Al₂CoTi [R3m]
functional: GGA-PBEsol
volume of the unit cell (hexagonal axes): 173.7 Å³
number of atoms in the cell: 12

In₂HgTe₄ [Fmm2]
functional: r²SCAN
unit-cell volume: 1009 Å³
number of atoms in the cell: 28

In₂NAs [R3m]
functional: r²SCAN
volume of the unit cell (hexagonal axes, 12 atoms): 258.0 Å³

Au₂BaGe₂ [I4/mmm]
functional: r²SCAN
cell volume V (Z = 2): 228.6 Å³

MoWS₂Se₂ [Cm]
functional: PBE+D3(BJ)
volume of the unit cell: 223.2 Å³
number of formula units Z: 2

InCu₇ [Fm3̄m]
functional: MS1
cell volume: 399.4 Å³
number of formula units Z: 4

PtZr₂Ti [Ama2]
functional: r²SCAN
volume of the conventional unit cell: 299.9 Å³
number of formula units Z: 4
volume per atom: 18.74 Å³

InAg [C2/m]
functional: PBE+D3(BJ)
volume of the conventional unit cell: 82.04 Å³
number of formula units Z: 2